First-principles data

With DFT (r2SCAN), we obtain for Zr₄Co₂In₄Pb intermetallic [P2/m] a formation energy of -0.37 eV/atom.
With DFT (r2SCAN), we obtain for BaY₂Si₂S₈ [Cc] a formation energy of -1.71 eV/atom.
With r2SCAN+rVV10, we obtain for C14H15N5O [P-1] a formation energy of -0.05 eV/atom.
With r2SCAN+U, we obtain for Ni₃Fe₂CrO₇F [Imma] a formation energy of -1.70 eV/atom.
With DFT (r2SCAN), we obtain for Ti₅Sn₂N₃ (titanium tin nitride) [R3̄m] a formation energy of -1.30 eV/atom.
Calculations on Tl2PuSnSe4 [P2/m] with r2SCAN+rVV10 yield a formation energy of -0.91 eV/atom.
Calculations on K₃TaS₄ (potassium tantalum sulfide) [Pnma] with r2SCAN+rVV10 yield a formation energy of -1.48 eV/atom.
With DFT-PBEsol, we obtain for LaAuS₂ (lanthanum gold sulfide) [R3̄m] a formation energy of -1.29 eV/atom.